Within r2SCAN meta-GGA, Tl4Ac3Li2 (space group C2/m, No. 12) is found to have a cell volume V (18 atoms) of 547.0 Å³. Within r2SCAN meta-GGA, CdSe (space group Fm-3m, No. 225) is found to have a unit cell volume (Z = 4) of 183.8 Å³ and a volume per atom of 22.98 Å³. Within r2SCAN meta-GGA, Au2BaSe2 (space group Fmmm, No. 69) is found to have a volume of the conventional unit cell (Z = 4) of 535.6 Å³. Within r2SCAN meta-GGA, Hf2S (space group P63/mmc, No. 194) is found to have a cell volume V (Z = 2) of 116.3 Å³. CrCuSr2O3S (space group P4/nmm, No. 129) was studied in HSE06 hybrid DFT, where its unit cell volume (16 atoms) equals 234.8 Å³. Ba4O3 (space group R-3m, No. 166) was studied in rev-vdW-DF2, where its unit cell volume (hexagonal axes, 21 atoms) equals 540.1 Å³. PtRuMoTa (space group Ama2, No. 40) was studied in HSEsol+SOC, where its cell volume V (16 atoms) equals 242.2 Å³. Within r2SCAN+rVV10, CoC4 (space group Fmmm) is found to have a cell volume of 153.8 Å³ and a number of formula units Z of 4. SnGaBiTe (space group R3m, No. 160) was studied in rVV10, where its unit cell volume (hexagonal axes, 12 atoms) equals 426.0 Å³ and its volume per atom equals 35.50 Å³. Sc2Co (space group I4/mcm) was studied in r2SCAN meta-GGA, where its unit cell volume (Z = 4) equals 224.9 Å³. Within vdW-DF2, CoMn3 (space group P63/mmc, No. 194) is found to have a volume of the unit cell of 89.26 Å³ and a number of atoms in the cell of 8. InZn2La2 (space group P4/mbm, No. 127) was studied in PET-OMAD-S (machine-learned potential), where its unit cell volume (10 atoms) equals 240.9 Å³. YMg5 (space group Cmmm, No. 65) was studied in DFT (PBEsol), where its unit-cell volume equals 288.1 Å³ and its number of formula units Z equals 2. Within r2SCAN+D3(BJ), Ta3RuCd2 (space group P4/mmm) is found to have a conventional cell volume of 105.5 Å³, a number of atoms in the cell of 6 and a volume per atom of 17.58 Å³. Cd2B (space group P-3m1, No. 164) was studied in DFT-LDA, where its unit-cell volume equals 93.21 Å³ and its number of atoms in the cell equals 6. Within r2SCAN meta-GGA, TcTe2O6 (space group P4bm, No. 100) is found to have a unit cell volume (Z = 2) of 267.1 Å³. Within r2SCAN meta-GGA, BeCdGeS3O (space group P1) is found to have a volume of the conventional unit cell of 131.2 Å³, a number of formula units Z of 1 and a volume per atom of 18.75 Å³. Ce2O2Te (space group P-3m1, No. 164) was studied in DFT (PBEsol), where its conventional cell volume equals 101.2 Å³ and its number of atoms in the cell equals 5. Within r2SCAN meta-GGA, CuLaO3 (space group R-3c, No. 167) is found to have a unit cell volume (hexagonal axes, 30 atoms) of 344.4 Å³. Within r2SCAN meta-GGA, γ-CuBr (space group F-43m, No. 216) is found to have a cell volume (8 atoms) of 180.9 Å³. AlSb (space group F-43m) was studied in RPBE+D3, where its cell volume V (Z = 4) equals 237.1 Å³ and its volume per atom equals 29.64 Å³. rock-salt NaCl (space group Fm-3m) was studied in DFT (PBEsol), where its volume of the unit cell equals 176.4 Å³ and its number of atoms in the cell equals 8. Within r2SCAN meta-GGA, hexagonal diamond Si is found to have a unit-cell volume of 80.66 Å³ and a number of atoms in the cell of 4. SnIrLa (space group P-62m, No. 189) was studied in r2SCAN meta-GGA, where its conventional cell volume (Z = 3) equals 207.5 Å³.